Mn3RhAs4 (manganese rhodium arsenide) (space group P2/m, No. 10); r2SCAN meta-GGA; Mn 3d partial density of states at the Fermi level per eV per Mn atom 0.28; Rh 4d partial density of states at the Fermi level per eV per Rh atom 0.34; As 4s partial density of states at the Fermi level per eV per As atom 0.032; As 4p partial density of states at the Fermi level per eV per As atom 0.31
ZrRuSi (zirconium ruthenium silicide) (space group Pnma, No. 62); r2SCAN meta-GGA; unscreened free-carrier plasma energy ħω_p 2.32 eV; lowest unscreened intraband plasma energy over electric-field directions 2.15 eV; lowest plasmon frequency 20.19 eV; solar absorptivity of the opaque material 48 %; luminous transmittance T_lum for a 10 nm thin film 21 %; spectral width of the indefinite-permittivity range 0.00 eV
YPb2 on 3C-SiC (001); r2SCAN with HSE06 band edges (remark: this method failed its lab check); n-type SBH 0.45 eV; p-type SBH 1.77 eV
intermetallic Y6ScMg5 (space group Immm, No. 71); r2SCAN meta-GGA; resistivity–mean free path product along the worst axis 24.9 ×10⁻¹⁶ Ω m²; transport spin polarisation 8 %
MgAuO2 (magnesium gold oxide) (space group Cmmm, No. 65); r2SCAN + spin-orbit coupling (remark: The undoped crystal's own electrons and holes change the coefficient by 10 μV/K or more up to 10²⁰ per cm³ at 300 K, up to 10²⁰ at 600 K and up to 10²¹ at 900 K, and the second set's often at heavier doping and lower temperature too. Those values, of which some even have their sign reversed, hang on the overlap, and on giving electrons and holes the same relaxation time. r2SCAN can close a real gap. HSE06 gives these bands a gap of 0.37 eV); ratio of a-axis electrical conductivity to relaxation time at room temperature without doping 15 ×10¹⁸ per Ω m s; ratio of a-axis electrical conductivity to relaxation time at 600 K without doping 20 ×10¹⁸ per Ω m s; ratio of a-axis electrical conductivity to relaxation time at 900 K without doping 24 ×10¹⁸ per Ω m s; intrinsic electrical conductivity in the b direction divided by the relaxation time at room temperature 11 ×10¹⁸ per Ω m s; intrinsic electrical conductivity in the b direction divided by the relaxation time at 600 K 11 ×10¹⁸ per Ω m s; intrinsic electrical conductivity in the b direction divided by the relaxation time at 900 K 11 ×10¹⁸ per Ω m s
Hf3ZrO (hafnium zirconium oxide) (space group Cm, No. 8); r2SCAN meta-GGA; equilibrium crystal shape (ECS) elongation 1.02; particle flatness (Wulff model) 1.033; Wulff-shape surface energy Σγ_hkl A_hkl/ΣA_hkl 1.92 J m⁻²; nanoparticle formation energy (size 5 nm) -0.859 eV/atom; sphericity of the equilibrium crystal shape 0.94
K2TiI2Br4 (space group C2/m, No. 12); r2SCAN+rVV10; calculated minimum direct band gap 1.50 eV; calculated band gap including spin-orbit coupling 1.27 eV
IrPtGa2 (space group P4/mmm); r2SCAN meta-GGA; perceptual lightness L* 77; CIELAB a* 1; b* 7; CIELAB chroma C* 7
Ca3Ni2Ge7 (calcium nickel germanide) (space group Cmmm, No. 65); r2SCAN meta-GGA; spectral width of the indefinite-permittivity range 0.00 eV; average interband ε₂ between 800 and 2500 nm 38
Fd-3m LaRh2 (110) on a F-43m SiGe (110) substrate; r2SCAN+rVV10 (remark: this method failed a lab check: work of separation); work of separation W_sep 3.38 J m⁻²
LaNiPdZn (space group R3m); r2SCAN meta-GGA; Zn-site V_zz 7.85 ×10²¹ V/m²; EFG asymmetry (Zn) 0.00; Zn quadrupolar coupling magnitude 23.1 MHz; highest-frequency Zn NQR line 6.94 MHz
hexagonal perovskite Ba5Ta4O15, Ba 3d5/2 core level; HSE06 hybrid DFT; binding energy E_B (E_VBM = 0) 772.87 eV